Calculations on La₆NSe₃S₂ (#12) with r²SCAN+rVV10 yield an absorptive part of the interband relative permittivity at 3 eV of 2.9 and an absorptive part of the interband relative permittivity at 5 eV of 6.1. Calculations on GaZn₂ (#227) with DFT (r2SCAN) yield an absorptive part of the interband relative permittivity at 0.5 eV of 54, an absorptive part of the interband relative permittivity at 0.75 eV of 117, an absorptive part of the interband relative permittivity at 1 eV of 124, an absorptive part of the interband relative permittivity at 1.25 eV of 60, an absorptive part of the interband relative permittivity at 1.5 eV of 28 and an absorptive part of the interband relative permittivity at 2 eV of 17. Calculations on Pd₂Co₃CuSe₈ (#160) with DFT (r2SCAN) yield an absorptive part of the interband relative permittivity at 0.5 eV of 25, an absorptive part of the interband relative permittivity at 0.75 eV of 29, an absorptive part of the interband relative permittivity at 1 eV of 18, an absorptive part of the interband relative permittivity at 1.25 eV of 21, an absorptive part of the interband relative permittivity at 1.5 eV of 21 and an absorptive part of the interband relative permittivity at 2 eV of 18. With DFT (r2SCAN), we obtain for Au₄Sc₃Ca (#166) an absorptive part of the interband relative permittivity at 0.5 eV of 129, an absorptive part of the interband relative permittivity at 0.75 eV of 39, an absorptive part of the interband relative permittivity at 1 eV of 17, an absorptive part of the interband relative permittivity at 1.25 eV of 9.4, an absorptive part of the interband relative permittivity at 1.5 eV of 7.2 and an absorptive part of the interband relative permittivity at 2 eV of 6.4. Calculations on LaAsS (I4/mmm) with DFT (r2SCAN) yield an absorptive part of the interband relative permittivity at 0.5 eV of 1.1, an absorptive part of the interband relative permittivity at 0.75 eV of 3.7, an absorptive part of the interband relative permittivity at 1 eV of 8.8, an absorptive part of the interband relative permittivity at 1.25 eV of 5.1, an absorptive part of the interband relative permittivity at 1.5 eV of 3.5 and an absorptive part of the interband relative permittivity at 2 eV of 2.3. Calculations on Ba₆Sb₃O₂ (#139) with r²SCAN+rVV10 yield an absorptive part of the interband relative permittivity at 3 eV of 4.7 and an absorptive part of the interband relative permittivity at 5 eV of 5.8. With DFT (r2SCAN), we obtain for Pd₄Ba₃P₄ (#12) an absorptive part of the interband relative permittivity at 3 eV of 6.5 and an absorptive part of the interband relative permittivity at 5 eV of 6.8. Calculations on IrRh₂Mg₃Y₃ (#189) with DFT (r2SCAN) yield an absorptive part of the interband relative permittivity at 0.5 eV of 43, an absorptive part of the interband relative permittivity at 0.75 eV of 46, an absorptive part of the interband relative permittivity at 1 eV of 44, an absorptive part of the interband relative permittivity at 1.25 eV of 41, an absorptive part of the interband relative permittivity at 1.5 eV of 27 and an absorptive part of the interband relative permittivity at 2 eV of 20. With DFT (r2SCAN), we obtain for Rh₃Te₂ (#63) an absorptive part of the interband relative permittivity at 0.5 eV of 47, an absorptive part of the interband relative permittivity at 0.75 eV of 41, an absorptive part of the interband relative permittivity at 1 eV of 36, an absorptive part of the interband relative permittivity at 1.25 eV of 27, an absorptive part of the interband relative permittivity at 1.5 eV of 23 and an absorptive part of the interband relative permittivity at 2 eV of 19. Calculations on Au2PdSn (F-43m) with DFT (r2SCAN) yield an absorptive part of the interband relative permittivity at 3 eV of 12 and an absorptive part of the interband relative permittivity at 5 eV of 6.6. Calculations on AlMnFe₂ (#71) with DFT (r2SCAN) yield an absorptive part of the interband relative permittivity at 0.5 eV of 62, an absorptive part of the interband relative permittivity at 0.75 eV of 57, an absorptive part of the interband relative permittivity at 1 eV of 47, an absorptive part of the interband relative permittivity at 1.25 eV of 32, an absorptive part of the interband relative permittivity at 1.5 eV of 29 and an absorptive part of the interband relative permittivity at 2 eV of 27. Calculations on Ga₂IrRu (#123) with DFT (r2SCAN) yield an absorptive part of the interband relative permittivity at 0.5 eV of 26, an absorptive part of the interband relative permittivity at 0.75 eV of 11, an absorptive part of the interband relative permittivity at 1 eV of 7.6, an absorptive part of the interband relative permittivity at 1.25 eV of 6.6, an absorptive part of the interband relative permittivity at 1.5 eV of 6.5 and an absorptive part of the interband relative permittivity at 2 eV of 9.5.